Simulation summary

## monoclinic VSrK2B5O12 (P2_1, monoclinic)
DFT-r2SCAN results
electron DOS effective mass: 23 m₀
effective conduction band density of states (300 K): 2.8e+21 cm^-3
energy separation between the two lowest conduction bands: 0.00 eV
effective mass (holes): 31 m₀
density-of-states mass m_d* for holes: 18 m₀
valence band effective density of states N_v at 300 K: 1.9e+21 cm^-3